Crystal & Method & Result \\
\hline
Fm-3m NbN(100) on I-42d CuAlSe2(110) & r2SCAN+rVV10 & minimum interfacial distance 1.87 Å; interfacial dipole -1.67 eV \\
Fe (100)/NaI (100) stack & r2SCAN+rVV10 & minimum interfacial distance 3.09 Å; interfacial dipole 0.881 eV \\
GaF3 (10-14)/SiO2 (100) [I-42d] stack & r2SCAN+rVV10 & minimum interfacial distance 1.62 Å \\
Pm-3m HfIr3(100) on P-421m BaTe3(001) & r2SCAN+rVV10 & minimum interfacial distance 2.59 Å; interfacial dipole 0.08 eV \\